r2SCAN+rVV10 run on Br2Sn (space group Pnma) finished: magnetic moment per atom = 0.00 μ_B/atom
r2SCAN meta-GGA run on Gd2Pt5SeTi (space group I4/mmm) finished: highest magnetic moment on any atom = 7.02 Bohr magnetons, saturation magnetisation μ_0M_s = 0.00 T, modulus of the electron spin polarization P(EF) = 0.0 %, E(lowest non-FM order) − E(FM) = -4 meV per magnetic atom
r2SCAN meta-GGA run on NbO6Re (space group R3) finished: ε∞ = 5.73, lowest optical phonon frequency = 54 cm⁻¹, highest zone-centre vibrational frequency including the LO shift = 1033 cm⁻¹, wavenumber span over which the real part of the dielectric function ε1 is negative, within 770 to 1250 cm⁻¹ = 136 cm⁻¹
SevenNet-l3i5 (machine-learned potential) run on Cd4CI4 (space group I4/mmm) (remark: without LO-TO splitting) finished: highest phonon wavenumber at q = 0 (without LO–TO splitting) = 399 cm⁻¹